Q: What does r2SCAN+rVV10 shifted to the HSE06 gap give for monoclinic Cs$_{3}$Pu$_{2}$Te$_{6}$Zr in No. 12?
A: The long-wavelength limit of the optical refractive index n$_{∞}$ is 3.28, the ε$_{∞}$ is 10.7, the RI at 589 nm is 2.71, the Δn (long-wavelength limit) is 1.571, the Δn(589 nm) is 0.298 and the optical absorption edge at 1 μm⁻¹ (direct transitions only) is 0.60 eV.

Task: estimate the PBEsol + SOC result for CdI2-type rhodium ditelluride.
Answer: high-energy cut-off of the phonon spectrum 25 meV

Task: estimate the r2SCAN+rVV10 result for monoclinic BaGeS$_{4}$Si in No. 11.
Answer: max. phonon frequency 580 cm-1, highest LO phonon frequency at Γ 579 cm-1, average phonon frequency 224 cm-1, Θ$_{D}$ from the first moment of the phonon DOS 429 K, width of the largest phonon bandgap 70 cm-1 and zero-point energy 41.6 meV atom⁻¹

Task: estimate the r2SCAN+rVV10 result for tetragonal Ag$_{2}$MgSe$_{4}$Si in No. 121 (calculated at 300 K).
Answer: median phonon mean free path for heat conduction 3.5 nm, median group velocity of heat-carrying phonons 1.6 km/s and median relaxation time of heat-carrying phonons 1.8 ps

Q: What does GAM give for rhombohedral CdHg$_{2}$S$_{2}$Se in No. 160 (-2.25% equibiaxial strain in (0001))?
A: The mean atomic volume is 28.4 Å^3/atom.

Task: estimate the DFT (r2SCAN) result for NaOsO3 in Pnma.
Answer: orientation-averaged shear modulus G 99.1 GPa, polycrystalline elastic modulus E 248 GPa, Poisson's ratio (polycrystalline average) 0.253, second-order elastic constant C$_{11}$ 299 GPa, second-order elastic constant C$_{12}$ 75.1 GPa and second-order elastic constant C$_{13}$ 150 GPa

Q: What does r2SCAN+rVV10 give for monoclinic Mn$_{2}$S$_{5}$Sc$_{2}$ in No. 12?
A: The mean atomic volume is 19.4 Å^3/atom.

Task: estimate the r2SCAN + SOC result for hole transport in trigonal CaSe$_{3}$Sr$_{2}$ in No. 164.
Answer: (PF/τ)_max (300 K) 6.1 ×10¹⁰ W/(m K² s) and (PF/τ)_max (600 K) 15 ×10¹⁰ W/(m K² s)

Task: estimate the r2SCAN+rVV10 with HSE06 band edges result for Ni on the Bi site in monoclinic BiIn$_{3}$S$_{4}$ in No. 9.
Answer: luminescence band width at 300 K for capture of an electron by the defect with charge +2 0.33 eV

Q: What does DFT (r2SCAN) give for GdO$_{3}$Ru perovskite?
A: The density is 8.69 g/cm³, the energy relative to competing phases is 65 meV atom⁻¹ and the E$_{coh}$ is 6.15 eV/atom.

Task: estimate the r2SCAN+U result for tetragonal FeO$_{6}$TaTi (110) in No. 102.
Answer: energy of adsorption of CO at a metal or metalloid ion site -0.62 eV

Q: What does DFT (r2SCAN) give for a dilute Cu solute in Sc4SeS2 in R-3m (remark: it replaces Se; with a chemical potential of -3.82 eV for the replaced atom)?
A: The E$_{sol}$ relative to the pure solute element is -0.08 eV.

Q: What does B3LYP give for MgFe2O4 in Imma?
A: The calculated E$_{g}$ is 2.63 eV.

Task: estimate the r2SCAN+rVV10 shifted to the HSE06 gap result for triclinic C$_{7}$H$_{3}$OClF$_{2}$ in No. 2.
Answer: optical absorption edge at 1 μm⁻¹ (direct transitions only) 3.87 eV, calculated E$_{onset}$ − E$_{g}$ 0.04 eV, optical absorption edge at 10 μm⁻¹ (direct transitions only) 4.32 eV, α$_{dir}$(589 nm) 0.00 per μm and ideal solar conversion efficiency of a 0.5 micron thick PV cell without phonon-assisted absorption 0.1 %

Q: What does r2SCAN+rVV10 give for rhombohedral Ag$_{3}$SSe$_{3}$V in No. 160?
A: The mean atomic volume is 27.5 Å^3/atom.

Task: estimate the DFT (r2SCAN) result for trigonal Ga$_{2}$MgPd$_{2}$Sc in No. 164.
Answer: elastic constant C$_{11}$ 207 GPa, elastic constant C$_{12}$ 113 GPa, elastic constant C$_{13}$ 62.3 GPa, elastic constant C$_{33}$ 120 GPa, elastic constant C$_{44}$ 32.4 GPa and elastic constant C$_{14}$ 9.2 GPa